Calculations on cubic CoRhAl2 in Fm-3m with r2SCAN yield an elastic stiffness C11 of 280 GPa, an elastic stiffness C12 of 141 GPa and an elastic stiffness C44 of 132 GPa.